1. YCuTe2 (P2/m): the study of doping limits (r2SCAN, against HSE06's band edges) E_CBM − E_pin for n-type doping 0.499 eV, p-type dopability limit above the valence band edge -0.25 eV
2. Rb2CuVS4 (Fddd): the study of doping limits (r2SCAN, against HSE06's band edges) E_CBM − E_pin for n-type doping -0.41 eV
3. cubic ZnTe: the study of doping limits (r2SCAN+rVV10, against HSE06's band edges) E_CBM − E_pin for n-type doping 0.52 eV, p-type dopability limit above the valence band edge -0.61 eV